DFT results

RhBiS in P2_13, cubic, nitrogen-on-sulfur substitution by r2SCAN with HSE06 band edges → unpaired electrons (charge +1) 0.00, unpaired electrons (charge 0) 1, unpaired electrons (charge -1) 0.00
GaSb3Se3Te3 in Pm, monoclinic by rVV10 → volume 30 Å³/atom
CuAgBrCl2 in P-1, triclinic by r2SCAN+rVV10 → net moment 0.0 μB/atom
TiO2(100) (P4_2/mnm) on a TlF(100) substrate by r2SCAN+rVV10 with HSE06 band edges → valence offset (film less substrate) -1.93 eV, conduction offset (film less substrate) -2.05 eV
ordered MgSe0.75Te0.25 in R3m, rhombohedral by HSE → calculated smallest direct gap 2.426 eV
Heusler Cu2TiIn in Fm-3m by r²SCAN → vibrational free energy (50 K) 28 meV/atom, vibrational free energy (100 K) 24 meV/atom, vibrational free energy (200 K) 3 meV/atom, vibrational free energy (298 K) -28 meV/atom, vibrational free energy (600 K) -168 meV/atom, vibrational free energy (1000 K) -413 meV/atom
ordered InAs0.25P0.75 in Amm2, orthorhombic by HSE → calculated least direct gap 1.04 eV, calculated band gap with spin-orbit coupling 0.98 eV
Sr2CrSbO6 in P21/c by r2SCAN+U → mean field temperature 6.0 K, Curie Weiss temperature -0.22 K